First-principles data

We ran PBEsol+DMFT on NbSnS2Se2 (space group R3m) (under 3 GPa) and found that its Sommerfeld coefficient γ is 10.632 mJ/(mol K²). When La4RuCu (space group C2/c) is calculated with r2SCAN, the E_hull is 72 meV per atom, the cohesive energy (E_coh) is 4.49 eV/atom, the density of states at the Fermi energy is 1.08 per eV per atom, the bare linear specific-heat coefficient γb is 15.30 mJ/(mol K²) and the mass per unit volume is 7.03 g/cm³. When Mn2InTaO6 (space group R3) is calculated with r2SCAN+U, the phonon entropy at 50 K is 13 J/(mol K), the phonon entropy at 100 K is 53 J/(mol K), the phonon entropy at 200 K is 140 J/(mol K), the phonon entropy at 298 K is 213 J/(mol K), the phonon entropy at 600 K is 366 J/(mol K) and the phonon entropy at 1000 K is 489 J/(mol K). We ran PBEsol+DMFT on Co2Ag2CuRu (space group C2/m) and found that its Sommerfeld coefficient γ is 93.78 mJ/(mol K²). We ran r2SCAN+U on K2BaV3F12 (space group C2/m) and found that its E_hull is 33 meV per atom, its density of states at the Fermi energy is 0.18 per eV per atom, its bare linear specific-heat coefficient γb is 7.6 mJ/(mol K²) and its mass per unit volume is 3.41 g/cm³. We ran r2SCAN+rVV10 on Ba4SbTeI2 (space group P2/m) and found that its E_hull is 0.0 meV per atom, its cohesive energy (E_coh) is 3.92 eV/atom, its density of states at the Fermi energy is 0.31 per eV per atom, its bare linear specific-heat coefficient γb is 5.92 mJ/(mol K²), its mass per unit volume is 5.02 g/cm³ and its SOC-corrected formation energy is -1.778 eV/atom. When CsCl-type PrCd is calculated with r2SCAN, the E_hull is 0.0 meV per atom, the density of states at the Fermi energy is 0.88 per eV per atom, the bare linear specific-heat coefficient γb is 4.16 mJ/(mol K²), the mass per unit volume is 7.25 g/cm³ and the μ_net without 4f moments is 0.51 μB per formula unit. When Y2Co2Sn2C (space group C2/m) is calculated with r2SCAN, the E_hull is 40 meV per atom, the cohesive energy (E_coh) is 5.00 eV/atom, the density of states at the Fermi energy is 0.53 per eV per atom, the bare linear specific-heat coefficient γb is 8.75 mJ/(mol K²), the mass per unit volume is 6.95 g/cm³ and the SOC-corrected formation energy is -0.452 eV/atom. When BaFe2P4 (space group I4/mmm) is calculated with r2SCAN, the E_hull is 118 meV per atom, the cohesive energy (E_coh) is 4.13 eV/atom, the density of states at the Fermi energy is 0.66 per eV per atom, the bare linear specific-heat coefficient γb is 10.85 mJ/(mol K²) and the mass per unit volume is 4.97 g/cm³. When CuPd (space group P-6m2) is calculated with r2SCAN, the S at 298.15 K is 71.50 J/(mol K). We ran r2SCAN on Sc5MgAu4 (space group P4/mmm) and found that its E_hull is 63 meV per atom, its cohesive energy (E_coh) is 4.25 eV/atom, its density of states at the Fermi energy is 0.69 per eV per atom, its bare linear specific-heat coefficient γb is 16.2 mJ/(mol K²), its mass per unit volume is 8.58 g/cm³ and its SOC-corrected formation energy is -0.722 eV/atom. When CuCoGe (space group P-62m) is calculated with PBEsol+DMFT, the Sommerfeld coefficient γ is 3.411 mJ/(mol K²). When Pd3Te2 (space group R32) is calculated with PBEsol+DMFT, the Sommerfeld coefficient γ is 3.980 mJ/(mol K²). We ran r2SCAN+rVV10 on Rb6Br5 (space group C2/m) and found that its E_hull is 33 meV per atom, its cohesive energy (E_coh) is 2.90 eV/atom, its density of states at the Fermi energy is 0.04 per eV per atom, its bare linear specific-heat coefficient γb is 1.0 mJ/(mol K²) and its mass per unit volume is 3.12 g/cm³. We ran r2SCAN on La8IrPt5 (space group I-4) and found that its E_hull is 6 meV per atom, its cohesive energy (E_coh) is 5.85 eV/atom, its density of states at the Fermi energy is 1.04 per eV per atom, its bare linear specific-heat coefficient γb is 34.4 mJ/(mol K²), its mass per unit volume is 9.95 g/cm³ and its SOC-corrected formation energy is -1.037 eV/atom. We ran r2SCAN on Mg3Pd3Ga8 (space group Immm) and found that its E_hull is 60 meV per atom, its cohesive energy (E_coh) is 3.22 eV/atom, its density of states at the Fermi energy is 0.29 per eV per atom, its bare linear specific-heat coefficient γb is 9.5 mJ/(mol K²) and its mass per unit volume is 6.44 g/cm³. When cobalt(II) tetrachloroaluminate (CoAl2Cl8) (space group C2/c) is calculated with r2SCAN+U+rVV10, the constant-volume heat capacity at 50 K is 84 J/(mol K), the constant-volume heat capacity at 100 K is 156 J/(mol K), the constant-volume heat capacity at 200 K is 220 J/(mol K), the constant-volume heat capacity at 298 K is 244 J/(mol K), the constant-volume heat capacity at 600 K is 266 J/(mol K) and the constant-volume heat capacity at 1000 K is 272 J/(mol K). We ran r2SCAN, harmonic on Mo2BeB (space group Amm2) (element: Mo) and found that its edge wavenumber ratio ν_high/ν_low for the first gap in the r2SCAN lattice vibration spectrum (1 in the absence of a gap) is 1.74, its zero-point energy (r2SCAN) is 75.2 meV per atom, its r²SCAN-calculated S_vib at 298 K is 64.8 J/(mol K), its average vibrational frequency of Mo (r2SCAN) is 217 1/cm, its mean force constant of Mo (r2SCAN) is 291 N/m and its 1D u_rms(Mo) at 0 K (r2SCAN) is 0.0296 Å. We ran r2SCAN+rVV10 on CH2HgN5 (space group P21/c) and found that its phonon entropy at 50 K is 25.2 J/(mol K), its phonon entropy at 100 K is 56.7 J/(mol K), its phonon entropy at 200 K is 106.2 J/(mol K), its phonon entropy at 298 K is 144.0 J/(mol K), its phonon entropy at 600 K is 237.6 J/(mol K) and its phonon entropy at 1000 K is 326.7 J/(mol K). We ran r2SCAN+rVV10 on La4GeSe2S (space group Imma) and found that its E_hull is 9 meV per atom, its cohesive energy (E_coh) is 5.74 eV/atom, its density of states at the Fermi energy is 0.41 per eV per atom, its bare linear specific-heat coefficient γb is 7.68 mJ/(mol K²) and its mass per unit volume is 6.03 g/cm³. We ran self-consistent phonons (a learned potential corrected by r2SCAN, on DFT's structure as the potential relaxed it when warm) on Ta2Mo4C3N3 (space group Imm2) (temperature: 300) and found that its lattice vibrational entropy at T = 300 K (SCPH, ML force field corrected to r2SCAN) is 178 J/(mol K), its dynamical stabilization temperature (SCPH, r2SCAN-corrected potential) is 0.0 K and its lattice anharmonicity σ at 300 K (SCPH with an r²SCAN-corrected force field, zero-point effects omitted) is 0.10. We ran PET-OMAD-S (machine-learned potential) on Al2SSe2 (space group Imm2) and found that its lowest optical phonon frequency at Γ (imaginary shown as negative) is 72.10 1/cm, its mean linear expansion coefficient α at 300 K is 17.98 10⁻⁶/K, its mean Gruneisen parameter ⟨γ⟩ (300 K) is 0.946, its CP(T = 300 K) is 112.00 J/(mol K) and its S at 298.15 K is 149.70 J/(mol K). When NdMg2Cu9 (space group P63/mmc) is calculated with r2SCAN, the E_hull is 0.0 meV per atom, the density of states at the Fermi energy is 0.37 per eV per atom, the bare linear specific-heat coefficient γb is 10.4 mJ/(mol K²) and the mass per unit volume is 7.29 g/cm³. When Sr5O(PO4)3 (space group P63/m) is calculated with r2SCAN, the phonon entropy at 50 K is 40 J/(mol K), the phonon entropy at 100 K is 136 J/(mol K), the phonon entropy at 200 K is 313 J/(mol K), the phonon entropy at 298 K is 449 J/(mol K), the phonon entropy at 600 K is 748 J/(mol K) and the phonon entropy at 1000 K is 995 J/(mol K). We ran r2SCAN on Ba(NH3)(BH4)2 (space group Pnma) and found that its constant-volume heat capacity at 50 K is 36 J/(mol K), its constant-volume heat capacity at 100 K is 82 J/(mol K), its constant-volume heat capacity at 200 K is 134 J/(mol K), its constant-volume heat capacity at 298 K is 164 J/(mol K), its constant-volume heat capacity at 600 K is 231 J/(mol K) and its constant-volume heat capacity at 1000 K is 286 J/(mol K). We ran r2SCAN+rVV10 on LaBiIn2Te4 (space group P2/m) and found that its constant-volume heat capacity at 50 K is 137.6 J/(mol K), its constant-volume heat capacity at 100 K is 179.2 J/(mol K), its constant-volume heat capacity at 200 K is 194.4 J/(mol K), its constant-volume heat capacity at 298 K is 196.8 J/(mol K), its constant-volume heat capacity at 600 K is 199.2 J/(mol K) and its constant-volume heat capacity at 1000 K is 199.2 J/(mol K). When Hf4Pt3Au (space group Pm) is calculated with r2SCAN, the E_hull is 26 meV per atom, the cohesive energy (E_coh) is 6.78 eV/atom, the density of states at the Fermi energy is 0.50 per eV per atom, the bare linear specific-heat coefficient γb is 9.44 mJ/(mol K²), the mass per unit volume is 16.38 g/cm³ and the SOC-corrected formation energy is -1.053 eV/atom. When EuRh2Ge2 (space group I4/mmm) is calculated with r2SCAN, the E_hull is 0.0 meV per atom, the cohesive energy (E_coh) is 5.06 eV/atom, the density of states at the Fermi energy is 0.49 per eV per atom, the bare linear specific-heat coefficient γb is 5.75 mJ/(mol K²) and the mass per unit volume is 9.11 g/cm³. We ran r2SCAN on TiRhSn (space group P63/mmc) and found that its E_hull is 74 meV per atom, its cohesive energy (E_coh) is 5.09 eV/atom, its density of states at the Fermi energy is 0.49 per eV per atom, its bare linear specific-heat coefficient γb is 3.45 mJ/(mol K²), its mass per unit volume is 8.88 g/cm³ and its SOC-corrected formation energy is -0.625 eV/atom. We ran r2SCAN on Sc4RhZn (space group F-43m) and found that its E_hull is 12 meV per atom, its cohesive energy (E_coh) is 4.34 eV/atom, its density of states at the Fermi energy is 0.95 per eV per atom, its bare linear specific-heat coefficient γb is 13.38 mJ/(mol K²) and its mass per unit volume is 4.78 g/cm³. When FrCu2F6 (space group I41/amd) is calculated with r2SCAN, the E_hull is 0.0 meV per atom, the density of states at the Fermi energy is 0.11 per eV per atom, the bare linear specific-heat coefficient γb is 2.34 mJ/(mol K²), the mass per unit volume is 5.72 g/cm³ and the SOC-corrected formation energy is -2.126 eV/atom. When YZrIn2 (space group Cmmm) is calculated with r2SCAN, the E_hull is 64 meV per atom, the cohesive energy (E_coh) is 4.12 eV/atom, the density of states at the Fermi energy is 0.58 per eV per atom, the bare linear specific-heat coefficient γb is 5.48 mJ/(mol K²) and the mass per unit volume is 7.10 g/cm³.